DFT results

Formula & Symmetry & Method & Permittivity at 633 nm (ε1) & Permittivity at 633 nm (ε2) \\
\hline
Co$_{3}$GaN (cobalt gallium nitride) & Pm-3m & r2SCAN & 2.8 & 19 \\
YbNi4As2 & P42/mnm & r2SCAN & -2.4 & 15 \\
intermetallic La$_{2}$Pd$_{5}$Zn & I4mm & r2SCAN & -0.74 & 16 \\
GdURu2 & P4/mmm & r2SCAN & 3.7 & 25 \\
NbNi2Rh & Pmmn & r2SCAN & 11 & 36 \\
PtNiMn$_2$N & P4/mmm, no. 123 & r2SCAN & 3.1 & 21 \\
ordered Ba$_{0.5}$Ca$_{0.5}$Au & P4/mmm & r2SCAN & -3.0 & 4.7 \\
intermetallic Ca$_{2}$Zn$_{16}$Al & R3m & r2SCAN & -7.3 & 36 \\
intermetallic HfNiRhZn & I-4m2 & r2SCAN & -1.1 & 19 \\
Mg3Al & Imm2 & r2SCAN & -34 & 14 \\
intermetallic SrRhPdSn$_{2}$ & P4/nmm & r2SCAN & -9.4 & 15 \\
Mg8RhSn2 & Immm & r2SCAN & -2.4 & 36 \\